α-Al2O3, F_O-Ge_Al
functional: DFT-HSE06
remark: some electrons of F_O–Ge_Al(-3) may be the host's own
transition level above valence band (0/-3): 7.35 eV
transition level below conduction band (0/-3): 0.75 eV

KZnMoF6 (Imma, #74)
functional: r²SCAN+U
electron density of states mass: 0.60 m_e
effective density of conduction states at 300 K: 1.2e+19 per cm³
distance to the next conduction band of its spin: 0.48 eV
hole mass: 32 m_e
hole density of states mass: 22 m_e
effective density of valence states at 300 K: 2.6e+21 per cm³

Zr3Fe8Zn (R3m, #160), ferromagnetic
functional: DFT-PBEsol
volume: 13.2 Å³ per atom

HfW gate electrode on a-SiO2
functional: r²SCAN with HSE06 band edges
remark: a learned potential made the glass; doubtful
hole barrier: 5.341 eV

YbMgGa4 (P-6m2, #187)
functional: DFT-r2SCAN
phonon-limited resistivity at 300 K: 23.0 μΩ cm

perovskite CeScO3
functional: r²SCAN+U
energy above hull: 0.0 meV/atom
density: 5.89 g/cm³

Pt2AgGe4 (C2/m, #12)
functional: DFT-r2SCAN
bulk modulus: 102 GPa

KHgP3O9 (P212121, #19)
functional: DFT-r2SCAN
electron effective mass: 0.89 electron masses

sulvanite Cu3NbSe4 (P-43m, #215)
functional: DFT-r2SCAN
electronic permittivity: 6.94
ionic permittivity: 0.27
refractive index: 2.64
birefringence: 0.000
reflectance below the gap: 0.202
electronic polarisability: 28.8 Å³ per formula unit

ZnIn5Te8 (C2, #5)
functional: r²SCAN+rVV10
elastic constant (C44): 10.5 GPa
elastic constant (C55): 5.7 GPa
elastic constant (C66): 10.7 GPa
elastic constant (C15): 0.5 GPa
elastic constant (C25): -0.2 GPa
elastic constant (C35): -0.6 GPa

fcc Cu(100)/cubic BaSnO3(100) stack
functional: r²SCAN+rVV10
shortest distance across: 2.08 Å
interface dipole: 0.654 eV

AlPGeS (P3m1, #156), lattice parameters set to AlPSiS values
functional: rev-vdW-DF2
elastic constant C13: 17.14 GPa
elastic constant C33: 40.97 GPa
elastic constant C44: 9.91 GPa
Poisson's ratio (Hill average): 0.266

amorphous SiO2–HfO2 dielectric stack incorporating a layer of Dy–In–O with cation fractions of 75% Dy and 25% In
functional: DFT-r2SCAN
remark: a learned potential made the glass
added thickness: 2.51 Å
energy per cation from its crystalline oxide: 0.092 eV

Ti2MnCu (Fm-3m, #225)
functional: DFT-r2SCAN
mean Bader basin volume (Ti): 10.3 Å³
mean Bader basin volume (Mn): 17.5 Å³
mean Bader basin volume (Cu): 16.1 Å³

Y2Ni3Al (P63/mmc, #194)
functional: DFT-r2SCAN
mean Bader charge (Y): 1.47 e
mean Bader charge (Ni): -1.24 e
mean Bader charge (Al): 0.76 e

Ca3SnF2 (Cmcm), at 2 GPa
functional: DFT-PBEsol
remark: doubtful
hole mass (harmonic mean over directions): 0.952 m_e

Na4MgGe2Se6 (C2, #5)
functional: DFT-r2SCAN
electron mass (at 7° from [101]): 0.54 m_e
electron mass (along b): 0.58 m_e
electron mass (at 2° from [10−1]): 4.3 m_e

cubic SrS(100)/cubic BaSnO3(110) stack, fit 3
functional: r²SCAN+rVV10
work of separation: 0.733 J/m²
shortest distance across: 2.38 Å
interface dipole: -0.514 eV

CaMnF6 (C2/m, #12)
functional: DFT-HSE06
formation energy: -3.10 eV per atom

CaF2 (Fm-3m, #225), Na_Ca-H_i
functional: DFT-HSE06
remark: shallow levels aren't counted
highest stable charge: 1 e
lowest stable charge: -2 e

Mo2MnFe3 (P63/mmc, #194)
functional: DFT-r2SCAN
mean Bader basin volume (Mo): 15.7 Å³
mean Bader basin volume (Mn): 11.3 Å³
mean Bader basin volume (Fe): 11.8 Å³

Sc2InN, film, in (10-10) orientation,, roughly 14 angstroms thick, using the ordered phase's crystallographic axes
functional: DFT-HSE06
work function: 3.38 eV

Ca2GeBr6 (P-31m, #162)
functional: r²SCAN+rVV10
mean phonon frequency (Ca): 179 cm-1
mean phonon frequency (Ge): 110 cm-1
mean phonon frequency (Br): 96 cm-1

PbZrO3/SrSn0.25Zr0.75O3 grown on PbZrO3(001)
functional: a dielectric-dependent hybrid with spin–orbit coupling
remark: this method failed a lab check: barrier for electrons
electron barrier from the first layer into the second: 1.36 eV